| Formula | Space group | Theory | Result |
|---|---|---|---|
| LuHfGe₄ | Pm, #6 | HSE06 | unit cell volume (6 atoms) 113.4 Å³ |
| LiCu₃TiTe₄ | P4̄3m, #215 | r2SCAN | conventional cell volume 225.7 Å³; number of atoms in the cell 9 |
| NiCd4 | Im-3m | revTPSS | unit cell volume (10 atoms) 212.8 Å³; volume per atom 21.28 Å³ |
| SrNi₂Ge₂ | I4/mmm, #139 | PET-OMat-S (machine-learned potential) | volume of the conventional unit cell 180.9 Å³; number of atoms in the cell 10 |